According to r2SCAN with HSE06 band edges, Cu-site Mn in As1 Cu3 S4 (space group No. 31) (Wyckoff site 4b, x = 0.25, y = 0.33, z = 0.5, growth conditions minimizing the defect formation energy) (remark: further charges may be stable) has a formation energy with Fermi level in mid gap of 2.80 eV.

According to r2SCAN+U, Mn1 O4 Ti2 (space group No. 76) has a shear modulus of 54 GPa and a Young's modulus of 146 GPa.

At the r2SCAN level, Ge1 Sc6 Se5 (space group No. 12) shows an electrons per atom (filled shells, Sc 3d) of 1.9, a band centre from the Fermi level (filled shells, Sc 3d) of -3.19 eV, an electrons per atom (filled shells, Ge 4s) of 1.4, a band centre from the Fermi level (filled shells, Ge 4s) of -9.21 eV, an electrons per atom (filled shells, Ge 4p) of 3.4 and a band centre from the Fermi level (filled shells, Ge 4p) of -2.54 eV.

At the r2SCAN+rVV10 level, a TmAu(100)/ScBO3(10-14) stack, fit 2 shows a shortest distance across of 2.17 Å and an interface dipole of 0.745 eV.

At the r2SCAN-L level, Al4 As3 N1 (space group No. 38) ((010) biaxial strain, ε = +2%) shows a volume of 19.7 Å³/atom.

According to r2SCAN + SOC, holes in C4H5LiO6 (space group P21) (remark: The holes are so heavy that they may hop rather than move in bands, which the calculation assumes) has a highest power factor over relaxation time (300 K) of 14 ×10¹⁰ W/(m K² s), a highest power factor over relaxation time (600 K) of 13 ×10¹⁰ W/(m K² s) and a highest power factor over relaxation time (900 K) of 11 ×10¹⁰ W/(m K² s).

At the vdW-DF2 level, a neutral Se interstitial in S1 Se7 Sn2 Ti2 (space group No. 156) (36 atoms per supercell, pure elements as reference) (remark: doubtful: it includes the strain energy of another functional's geometry) shows a formation energy of 1.81 eV.

At the r2SCAN with HSE06 band edges level, O-site N in beta-Ca2SiO4 (space group No. 14) (4e Wyckoff site, (x, y, z) = (0.33, 0.75, 0.31)) shows a transition level above valence band (+2/+1) of 0.93 eV, a transition level below conduction band (+2/+1) of 5.71 eV, a transition level above valence band (+1/0) of 1.16 eV, a transition level below conduction band (+1/0) of 5.48 eV, a transition level above valence band (0/-1) of 2.52 eV and a transition level below conduction band (0/-1) of 4.12 eV.

According to r2SCAN, Fe1 Ga3 (space group No. 136) has a thermal pressure at 300 K (a) of 3.3 MPa/K, a thermal pressure at 300 K (b) of 3.3 MPa/K and a thermal pressure at 300 K (c) of 2.7 MPa/K.

According to r2SCAN+rVV10, Rb2 S2 Se1 Ti1 (space group No. 2) has a mean electron effective mass of 18.00 m_e.

At the r2SCAN level, Co8 Mn1 (space group No. 139) shows a root-mean-square Fermi velocity of 5.20 10⁵ m/s, a plasma frequency along a of 6.15 eV, a plasma frequency along b of 6.15 eV and a plasma frequency along c of 6.11 eV.

At the HSE06 level, holes trapped by the film itself in amorphous Ge20As30Se50 (remark: this method missed its lab check; a learned potential made the glass) shows a standard deviation over sites of the vertical level above valence band (charge +1 to 0) of 0.32 eV.

At the r2SCAN+rVV10 level, a MoO3(100)/SnO(001) stack shows a work of separation of 0.743 J/m², a shortest distance across of 2.99 Å and an interface dipole of 2.53 eV.

At the r2SCAN+U level, O8 Ru1 Ti3 (space group No. 10) shows a calculated band gap of 0.41 eV.

According to r2SCAN+rVV10 with HSE06 band edges, a Te vacancy in Cu2 Mg1 Si1 Te4 (space group No. 121) (growth conditions most conducive to defect formation) (remark: further charges may be stable) has a formation energy with Fermi level at valence band top (charge 0) of 2.38 eV.

At the r2SCAN+rVV10 level, C12H6N4 (space group No. 2) shows an elastic constant (C45) of -2.2 GPa, an elastic constant (C46) of 0.9 GPa and an elastic constant (C56) of -3.0 GPa.